compound & symmetry & system & theory & result \\
\hline
orthorhombic chromium pentafluoride & Pbcm & - & r2SCAN+U+rVV10 & Néel transition temperature 6.0 K; mean-field critical temperature 16 K; Curie-Weiss temperature θ$_{CW}$ -11 K; energy width of the spin-wave spectrum 9.4 meV; highest magnon speed 2.5 km/s; slowest spin-wave velocity v$_{sw}$ 1.1 km/s \\
tetragonal hafnium germanate & I4$_{1}$/a & Cl$_{\mathrm{O}}$, growth conditions giving the lowest defect formation energy & r2SCAN with HSE06 band edges & defect formation enthalpy with the Fermi energy at midgap 2.52 eV \\
monoclinic NaVOCl$_{4}$ & C2 & at the lattice parameters of NaTaOCl$_{4}$ & r2SCAN+D3(BJ) & min. optical phonon freq. at Γ (imag. as negative) -34.79 cm^-1 \\
orthorhombic La$_{2}$SiO$_{4}$Se & Pbcm & F$_{\mathrm{O}}$, site 8e, (x, y, z) = (0.23, 0.58, 0.03), μ limit with the lowest defect E$_{form}$ & r2SCAN with HSE06 band edges & defect formation enthalpy with the Fermi energy at midgap 1.60 eV \\
tetragonal LaRhPtGe$_{2}$ & P4/nmm & - & r2SCAN meta-GGA & per-atom electron population of the occupied Pt(5d) states 8.9; occupied Pt 5d band centre relative to E$_{F}$ -4.11 eV; per-atom electron population of the occupied Ge(4s) states 1.4; occupied Ge 4s band centre relative to E$_{F}$ -9.17 eV; per-atom electron population of the occupied Ge(4p) states 2.7; occupied Ge 4p band centre relative to E$_{F}$ -3.69 eV \\
monoclinic Sr$_{2}$Ir$_{3}$O$_{8}$ & C2/m & - & PBEsol+DMFT at 600 K & minimum of the magnetic-ion character at the VBM and at the CBM (DMFT, 0 if gapless or if the gap is set by a wide band) 0.00 % \\
orthorhombic URe$_{2}$ & - & - & r2SCAN meta-GGA & color coordinate L* 84; CIELAB a* 0.00; colour coordinate b* 2; C*$_{ab}$ 2 \\
orthorhombic Hf$_{2}$VSi$_{2}$Ge & Cmmm & at the lattice parameters of Ti$_{2}$VSi$_{2}$Ge & DFT (PBEsol) & min. optical phonon freq. at Γ (imag. as negative) 52.35 cm^-1 \\